First-principles data

AsIn (P4/mmm); r2SCAN; unit cell volume (2 atoms): 47.21 Å³; volume per atom: 23.61 Å³
Al$_{3}$Cu (Cmmm); PBE; cell volume (8 atoms): 120.7 Å³